Computed values

Si on C's site next to interstitial O in 4H-SiC [P63mc] was studied in DFT-HSE06, where its binding energy E<sub>b</sub> (isolated defects minus complex) for Si<sub>C</sub><sup>•</sup> + O<sub>i</sub><sup>•</sup> ⇌ (Si<sub>C</sub>–O<sub>i</sub>)<sup>••</sup> equals 2.71 eV, its binding energy E<sub>b</sub> (isolated defects minus complex) for Si<sub>C</sub><sup>×</sup> + O<sub>i</sub><sup>×</sup> ⇌ (Si<sub>C</sub>–O<sub>i</sub>)<sup>×</sup> equals 0.64 eV and its binding energy E<sub>b</sub> (isolated defects minus complex) for Si<sub>C</sub><sup>×</sup> + O<sub>i</sub>′′ ⇌ (Si<sub>C</sub>–O<sub>i</sub>)′′ equals 0.09 eV.

Within DFT-HSE06, a complex of a substitutional S impurity and a substitutional Si impurity in α-Ge is found to have a binding energy E<sub>b</sub> (isolated defects minus complex) for p-type limit, E<sub>F</sub> = E<sub>v</sub> of -0.05 eV, a binding energy E<sub>b</sub> (isolated defects minus complex) for E<sub>F</sub> = E<sub>v</sub> + E<sub>g</sub>/2 of 0.01 eV, a binding energy E<sub>b</sub> (isolated defects minus complex) for n-type limit, E<sub>F</sub> = E<sub>c</sub> of 0.05 eV and a binding energy E<sub>b</sub> (isolated defects minus complex) for neutral pair from neutral constituents of 0.05 eV.

Within PBE0, a complex of a Li atom occupying a Mg lattice site and a Sc atom occupying a Mg lattice site in cubic MgO [Fm-3m] is found to have a binding energy E<sub>b</sub> (isolated defects minus complex) for Li<sub>Mg</sub><sup>×</sup> + Sc<sub>Mg</sub><sup>•</sup> ⇌ (Li<sub>Mg</sub>–Sc<sub>Mg</sub>)<sup>•</sup> of 0.17 eV and a binding energy E<sub>b</sub> (isolated defects minus complex) for Li<sub>Mg</sub>′ + Sc<sub>Mg</sub><sup>•</sup> ⇌ (Li<sub>Mg</sub>–Sc<sub>Mg</sub>)<sup>×</sup> of 0.53 eV.

Ti on Zr's site next to a vacancy of Zr in monoclinic ZrO2 [P21/c] was studied in DFT-r2SCAN (remark: some electrons of Ti_Zr–v_Zr(-5) may be the host's own; Ti_Zr–v_Zr(-5) may not be converged; Ti_Zr–v_Zr can rearrange into a lower defect; v_Zr can rearrange into a lower defect), where its binding energy E<sub>b</sub> (isolated defects minus complex) for Ti<sub>Zr</sub>′ + V<sub>Zr</sub>′′′′ ⇌ (Ti<sub>Zr</sub>–V<sub>Zr</sub>)′′′′′ equals -0.44 eV.

A complex of a F atom occupying an O lattice site and a Na atom occupying a Zn lattice site in wurtzite ZnO [P6<sub>3</sub>mc] was studied in PBE0 (remark: a level of Na_Zn may be missing), where its binding energy E<sub>b</sub> (isolated defects minus complex) for F<sub>O</sub><sup>•</sup> + Na<sub>Zn</sub>′ ⇌ (F<sub>O</sub>–Na<sub>Zn</sub>)<sup>×</sup> equals 0.95 eV.

Within DFT-r2SCAN, a complex of an Al atom occupying an Y lattice site and a Hf atom occupying an Y lattice site in C-type Y<sub>2</sub>O<sub>3</sub> is found to have a binding energy E<sub>b</sub> (isolated defects minus complex) for Al<sub>Y</sub><sup>•</sup> + Hf<sub>Y</sub><sup>•</sup> ⇌ (Al<sub>Y</sub>–Hf<sub>Y</sub>)<sup>••</sup> of -0.02 eV, a binding energy E<sub>b</sub> (isolated defects minus complex) for Al<sub>Y</sub><sup>×</sup> + Hf<sub>Y</sub><sup>•</sup> ⇌ (Al<sub>Y</sub>–Hf<sub>Y</sub>)<sup>•</sup> of 0.17 eV, a binding energy E<sub>b</sub> (isolated defects minus complex) for Al<sub>Y</sub><sup>×</sup> + Hf<sub>Y</sub><sup>×</sup> ⇌ (Al<sub>Y</sub>–Hf<sub>Y</sub>)<sup>×</sup> of 0.31 eV and a binding energy E<sub>b</sub> (isolated defects minus complex) for Al<sub>Y</sub>′ + Hf<sub>Y</sub><sup>×</sup> ⇌ (Al<sub>Y</sub>–Hf<sub>Y</sub>)′ of 0.08 eV.

Within DFT-HSE06, a complex of an In atom occupying a Sn lattice site and a N atom occupying an O lattice site in rutile SnO<sub>2</sub> is found to have a binding energy E<sub>b</sub> (isolated defects minus complex) for In<sub>Sn</sub>′ + N<sub>O</sub><sup>×</sup> ⇌ (In<sub>Sn</sub>–N<sub>O</sub>)′ of -0.10 eV.

A complex of a F atom occupying an O lattice site and a vacancy on the O sublattice in α-quartz GeO<sub>2</sub> [P3<sub>1</sub>21] was studied in PBE0 (remark: F_O–v_O(+3) may not be converged), where its binding energy E<sub>b</sub> (isolated defects minus complex) for F<sub>O</sub><sup>•</sup> + V<sub>O</sub><sup>••</sup> ⇌ (F<sub>O</sub>–V<sub>O</sub>)<sup>•••</sup> equals -0.45 eV.

Within DFT-HSE06, S on N's site next to S on N's site in wurtzite AlN [P63mc] is found to have a binding energy E<sub>b</sub> (isolated defects minus complex) for S<sub>N</sub><sup>•</sup> + S<sub>N</sub><sup>•</sup> ⇌ (S<sub>N</sub>–S<sub>N</sub>)<sup>••</sup> of -0.59 eV, a binding energy E<sub>b</sub> (isolated defects minus complex) for S<sub>N</sub><sup>×</sup> + S<sub>N</sub><sup>•</sup> ⇌ (S<sub>N</sub>–S<sub>N</sub>)<sup>•</sup> of -0.07 eV, a binding energy E<sub>b</sub> (isolated defects minus complex) for S<sub>N</sub><sup>×</sup> + S<sub>N</sub><sup>×</sup> ⇌ (S<sub>N</sub>–S<sub>N</sub>)<sup>×</sup> of 0.14 eV and a binding energy E<sub>b</sub> (isolated defects minus complex) for S<sub>N</sub><sup>×</sup> + S<sub>N</sub><sup>×</sup> + e⁻ ⇌ (S<sub>N</sub>–S<sub>N</sub>)′ of 0.16 eV.

Within DFT-HSE06, Sr on La's site next to a vacancy of La in hexagonal La2O3 [P-3m1] (remark: Sr_La–v_La(+1) can rearrange into a lower defect; the host may rearrange around Sr_La–v_La(+1); a lower state of Sr_La–v_La(+1) may be missing; the host may rearrange around Sr_La(+1); the host may rearrange around v_La(0)) is found to have a binding energy E<sub>b</sub> (isolated defects minus complex) for Fermi level at the host's own trapped hole's level of 1.52 eV.

Within DFT-HSE06, a complex of a substitutional Pt impurity and a H interstitial defect in diamond cubic Si [Fd-3m] is found to have a binding energy E<sub>b</sub> (isolated defects minus complex) for p-type limit, E<sub>F</sub> = E<sub>v</sub> of 0.77 eV, a binding energy E<sub>b</sub> (isolated defects minus complex) for E<sub>F</sub> = E<sub>v</sub> + E<sub>g</sub>/2 of 1.45 eV, a binding energy E<sub>b</sub> (isolated defects minus complex) for n-type limit, E<sub>F</sub> = E<sub>c</sub> of 1.49 eV and a binding energy E<sub>b</sub> (isolated defects minus complex) for neutral pair from neutral constituents of 1.83 eV.

Within PBE0, La on Zr's site next to Mg on Hf's site in HfZrO4 [Pc] (an ordered alloy) (remark: the host may rearrange around La_Zr–Mg_Hf(-1); the host may rearrange around Mg_Hf(0)) is found to have a binding energy E<sub>b</sub> (isolated defects minus complex) for La<sub>Zr</sub>′ + Mg<sub>Hf</sub><sup>×</sup> ⇌ (La<sub>Zr</sub>–Mg<sub>Hf</sub>)′ of 1.05 eV.

Within DFT-HSE06, a complex of a N atom occupying a S lattice site and a Re atom occupying a W lattice site in 2H-WS<sub>2</sub> (remark: the donor level of Re_W is probably too deep) is found to have a binding energy E<sub>b</sub> (isolated defects minus complex) for E<sub>F</sub> = E<sub>v</sub> + E<sub>g</sub>/2 of 0.48 eV and a binding energy E<sub>b</sub> (isolated defects minus complex) for neutral pair from neutral constituents of 1.33 eV.

A complex of a Mg atom occupying an Al lattice site and a Cu interstitial defect in α-Al<sub>2</sub>O<sub>3</sub> was studied in PBE0 (remark: Mg_Al–Cu_i(+2) can rearrange into a lower defect; Mg_Al–Cu_i can rearrange into a lower defect), where its binding energy E<sub>b</sub> (isolated defects minus complex) for Mg<sub>Al</sub>′ + Cu<sub>i</sub><sup>•••</sup> ⇌ (Mg<sub>Al</sub>–Cu<sub>i</sub>)<sup>••</sup> equals 1.58 eV.

Within PBE0, a complex of a Si atom occupying a Hf lattice site and a vacancy on the O sublattice in monoclinic HfO<sub>2</sub> [P2<sub>1</sub>/c] (remark: some electrons of Si_Hf–v_O(-4) may be the host's own; some electrons of Si_Hf(-2) may be the host's own) is found to have a binding energy E<sub>b</sub> (isolated defects minus complex) for Si<sub>Hf</sub>′′ + V<sub>O</sub>′′ ⇌ (Si<sub>Hf</sub>–V<sub>O</sub>)′′′′ of 1.33 eV.

Within DFT-HSE06, a complex of a B atom occupying a Be lattice site and a B atom occupying a Be lattice site in wurtzite BeO [P6<sub>3</sub>mc] (remark: B_Be–B_Be(-6) has rearranged away from the named sites; some electrons of B_Be–B_Be(-6) may be the host's own; B_Be–B_Be(-6) may not be converged; B_Be(-4) can rearrange into a lower defect; B_Be(-4) may not be converged) is found to have a binding energy E<sub>b</sub> (isolated defects minus complex) for n-type limit, E<sub>F</sub> = E<sub>c</sub> of -0.32 eV.